Computed values

[r2SCAN+rVV10] K(110) on Si-ended La2SiO5(010) (X1 oxyorthosilicate structure): interfacial spacing d = 1.63 Å